1. As₄Co₃Mn (P2/m): r2SCAN meta-GGA Mn atomic magnetic moment μ(Mn) 3.56 μ_B
2. Sc3ZrTi (Amm2): r2SCAN meta-GGA Zr atomic magnetic moment μ(Zr) 0.18 μ_B, Ti atomic magnetic moment μ(Ti) -0.66 μ_B
3. BaO₆VW (C2): r2SCAN+U V atomic magnetic moment μ(V) 0.80 μ_B
4. Cu₃NaS₄V (P4̄3m): r2SCAN meta-GGA V atomic magnetic moment μ(V) 0.89 μ_B
5. YCrNpO6 (P-31c): r2SCAN+U Cr atomic magnetic moment μ(Cr) 2.37 μ_B, Np atomic magnetic moment μ(Np) 1.19 μ_B, O atomic magnetic moment μ(O) -0.05 μ_B
6. CrNa₂NpO₆ (P2₁/c): r2SCAN meta-GGA Cr atomic magnetic moment μ(Cr) 1.62 μ_B, Np atomic magnetic moment μ(Np) 1.08 μ_B
7. NpO₆SrTi (P3̄1c): r2SCAN+U Np atomic magnetic moment μ(Np) 1.05 μ_B, O atomic magnetic moment μ(O) -0.05 μ_B
8. EuTe (Pm-3m): r2SCAN+rVV10 Eu atomic magnetic moment μ(Eu) 6.95 μ_B, Te atomic magnetic moment μ(Te) -0.09 μ_B; vs experiment: EuTe (NaCl type, Fm-3m): ordered moment 6.94 μB (for Eu, extrapolated to 0 K)
9. MnFeNi4 (C2/m): r2SCAN meta-GGA Mn atomic magnetic moment μ(Mn) 3.50 μ_B, Fe atomic magnetic moment μ(Fe) 3.06 μ_B
10. Ba₄Nb₃O₁₂Y (Im3̄m): r2SCAN meta-GGA Nb atomic magnetic moment μ(Nb) 0.26 μ_B
11. CoCrMnO₄ (P4₁22): r2SCAN+U Co atomic magnetic moment μ(Co) -2.48 μ_B, Mn atomic magnetic moment μ(Mn) 3.37 μ_B, Cr atomic magnetic moment μ(Cr) 2.41 μ_B
12. Mn₈WZr₃ (P1): r2SCAN meta-GGA W atomic magnetic moment μ(W) 0.06 μ_B
13. Cl₆K₂Rh (Fm3̄m): r2SCAN+rVV10 Rh atomic magnetic moment μ(Rh) 0.54 μ_B, Cl atomic magnetic moment μ(Cl) 0.05 μ_B
14. Co(HSeO₃)₂·2H₂O (P2₁/c): r2SCAN+U+rVV10 Co atomic magnetic moment μ(Co) 2.62 μ_B
15. Y₂CmN₃ (P3̄m1): r2SCAN meta-GGA local magnetic moment on Cm 6.47 μ_B
16. Ge₆Hf₄Mn₇ (Im3̄m): r2SCAN meta-GGA Hf atomic magnetic moment μ(Hf) -0.21 μ_B, Ge atomic magnetic moment μ(Ge) -0.04 μ_B
17. Ca₂N₄PuU (P2/m): r2SCAN meta-GGA U atomic magnetic moment μ(U) 1.08 μ_B, Pu atomic magnetic moment μ(Pu) 4.18 μ_B
18. Fe₆GdSn₆ (Cmcm): r2SCAN meta-GGA Gd atomic magnetic moment μ(Gd) -7.24 μ_B
19. HfMn₄Ni₁₅ (P4/mmm): r2SCAN meta-GGA Hf atomic magnetic moment μ(Hf) -0.08 μ_B
20. Cu₂F₉Rb₃Zn (P3̄m1): r2SCAN meta-GGA Cu atomic magnetic moment μ(Cu) 0.76 μ_B
21. Ba2CrTe3 (Pnma): r2SCAN+rVV10 Cr atomic magnetic moment μ(Cr) 3.65 μ_B
22. CuC₁₀O₂N₂H₈S₂ (P1̄): r2SCAN+rVV10 Cu atomic magnetic moment μ(Cu) 0.56 μ_B, O atomic magnetic moment μ(O) 0.07 μ_B, S atomic magnetic moment μ(S) 0.04 μ_B
23. FeLi₄O₆Pd (C2): r2SCAN+U Fe atomic magnetic moment μ(Fe) 3.40 μ_B
24. CoO₁₄S₂Te₂Yb₂ (P1̄): r2SCAN+U Yb atomic magnetic moment μ(Yb) -0.93 μ_B, Co atomic magnetic moment μ(Co) 2.60 μ_B